crystal  space group  theory  result
Ti2WMoAl12  No. 123  DFT-PBEsol  unit cell volume 241.6 Å³; number of formula units Z 1; volume per atom 15.10 Å³
AgCrTiS4  No. 74  MACE-MPA-0 (machine-learned potential)  unit cell volume 549.9 Å³; number of atoms in the cell 28
Mg3S8  No. 148  r2SCAN+rVV10  unit cell volume (hexagonal axes) 660.7 Å³; number of formula units Z 3
Li3YSb2  No. 164  DFT (r2SCAN)  unit cell volume (Z = 1) 128.0 Å³
La2WO6  No. 61  r2SCAN+rVV10  unit cell volume 992.2 Å³; number of formula units Z 8
ScIrCo4  F-43m  DFT-PBEsol  unit cell volume 295.9 Å³; number of atoms in the cell 24
TaNb3SbN3  No. 8  DFT-PBEsol  unit cell volume (Z = 2) 225.6 Å³
K3LaEr2Se6  No. 12  r2SCAN+rVV10  unit cell volume (24 atoms) 700.8 Å³
Co3Fe  No. 194  DFT-PBEsol  unit cell volume 84.59 Å³; number of formula units Z 2
LaPtGa3  Fmm2  SevenNet-l3i5 (machine-learned potential)  unit cell volume 409.5 Å³; number of atoms in the cell 20
YScSbAsO8  No. 119  r2SCAN+D3(BJ)-ATM+SOC  unit cell volume 311.1 Å³; number of formula units Z 2; volume per atom 12.96 Å³
SrCaAgSb  No. 216  AM05  unit cell volume (16 atoms) 450.0 Å³; volume per atom 28.12 Å³
wurtzite ZnTe  P63mc  DFT-PBEsol  unit cell volume (4 atoms) 111.0 Å³; volume per atom 27.74 Å³
Ru2Pt  No. 155  DFT-PBEsol  unit cell volume (hexagonal axes) 249.6 Å³; number of atoms in the cell 18; volume per atom 13.87 Å³
CoAg2Cu  No. 25  SevenNet-0 (machine-learned potential)  unit cell volume (4 atoms) 59.87 Å³
orthorhombic BeSiN2  Pna21  DFT-PBEsol  unit cell volume (Z = 4) 133.6 Å³
tetragonal BaO2  -  CHGNet 0.3.0 (machine-learned potential)  unit cell volume 104.3 Å³; number of atoms in the cell 6
Zr6Ni7Ga16  No. 225  DFT (r2SCAN)  unit cell volume 1775 Å³; number of formula units Z 4; volume per atom 15.30 Å³
NbMoN2  No. 174  DFT-PBEsol  unit cell volume (Z = 3) 130.7 Å³
Pb3Ge3WO12  No. 146  DFT-PBEsol  unit cell volume (hexagonal axes, Z = 3) 975.9 Å³
RhPtCu6  No. 187  DFT-PBEsol  unit cell volume (Z = 1) 97.49 Å³
C16 Zr2Ni  I4/mcm  DFT (r2SCAN)  unit cell volume (Z = 4) 219.7 Å³
ilmenite-type MgGeO3  R-3  PET-OMAD-S (machine-learned potential)  unit cell volume (hexagonal axes, 30 atoms) 293.7 Å³; volume per atom 9.791 Å³
Cd2B2O5  No. 5  DFT (r2SCAN)  unit cell volume 209.5 Å³; number of formula units Z 2; volume per atom 11.64 Å³
Al2GeTe  No. 122  DFT (r2SCAN)  unit cell volume (Z = 4) 427.4 Å³; volume per atom 26.71 Å³
CaY2HfTe6  No. 162  r2SCAN+rVV10  unit cell volume (Z = 2) 666.2 Å³; volume per atom 33.31 Å³
Ba2RuPbO6  P4/mmm  MACE-MPA-0 (machine-learned potential)  unit cell volume (10 atoms) 152.0 Å³
Sr4LaCo5O15  C2  r2SCAN+U  unit cell volume 572.0 Å³; number of atoms in the cell 50
Cr6GeSe  No. 200  DFT-PBE  unit cell volume 96.24 Å³; number of atoms in the cell 8
B2 ZrCo  Pm-3m  LAK  unit cell volume (Z = 1) 35.36 Å³
Ti3MoRu3Co  P4mm  CHGNet 0.3.0 (machine-learned potential)  unit cell volume 114.6 Å³; number of atoms in the cell 8
ordered In0.5Al0.5P0.5As0.5  No. 25  MACE-MPA-0 (machine-learned potential)  unit cell volume 99.04 Å³; number of atoms in the cell 4; volume per atom 24.76 Å³